First-principles data

[r2SCAN] LiNpVO6 (P-1): energy separation to the next valence band of the same spin = 0.05 eV, magnitude of the VBM offset between spin channels = 0.89 eV
[r2SCAN] LiOsF6 (R-3): energy separation to the next valence band of the same spin = 0.03 eV
[r2SCAN+U] Tl2ZnVF6 (Fm-3m): energy separation to the next valence band of the same spin = 0.00 eV, magnitude of the VBM offset between spin channels = 2.80 eV
[r2SCAN+U+rVV10] SrMn3Br8 (R-3m): energy separation to the next valence band of the same spin = 0.00 eV
[r2SCAN+rVV10] Rb2SmPuTe4 (P2/m): energy separation to the next valence band of the same spin = 0.05 eV
[r2SCAN+U] Co3Pa(BO3)4 (C2): energy separation to the next valence band of the same spin = 0.00 eV
[r2SCAN+rVV10] K3Y3MnS8 (R-3m): energy separation to the next valence band of the same spin = 0.00 eV
[r2SCAN] Rb2LiPdF6 (I4/mmm): energy separation to the next valence band of the same spin = 0.98 eV